First-principles data

| compound | space group | method | remark | result |
|---|---|---|---|---|
| HfPdSi | P-6m2 | LDA | - | unit-cell volume 46.81 Å³; number of atoms in the cell 3; volume per atom 15.60 Å³ |
| TaWB3 | Cmcm | r2SCAN | - | volume of the conventional unit cell 192.2 Å³; number of formula units Z 4 |
| M-YNbO4 | - | PBEsol | - | unit cell volume 290.0 Å³; number of formula units Z 4 |
| La2CuOsSi6 | Amm2 | r²SCAN+SOC | - | unit cell volume (Z = 2) 360.1 Å³ |
| wurtzite MgS | P63mc | vdW-DF-cx | - | unit cell volume (4 atoms) 90.91 Å³ |
| SnGe | P63/mmc | LDA | doubtful: it relaxed to a cell whose proportions differ from the given one's by over 8% | cell volume V 91.00 Å³; number of atoms in the cell 4 |
| BiAsO4 | I41/a | r2SCAN | - | conventional cell volume (24 atoms) 303.8 Å³ |
| Hf2Zr3TaCu2 | I4mm | r²SCAN+SOC | - | cell volume 309.4 Å³; number of atoms in the cell 16; volume per atom 19.34 Å³ |
| Mn3Ni4Al | P4/mmm | r2SCAN | - | unit cell volume (8 atoms) 98.00 Å³ |
| BaSi4O9 | P-6c2 | r²SCAN+rVV10 | - | unit cell volume 341.6 Å³; number of formula units Z 2; volume per atom 12.20 Å³ |
| Ti2MnPd20C6 | Fm-3m | PBE | - | unit cell volume (Z = 4) 1531 Å³ |
| Sr2Zr(CN2)4 | Pmna | r2SCAN | - | unit cell volume 495.9 Å³; number of atoms in the cell 30 |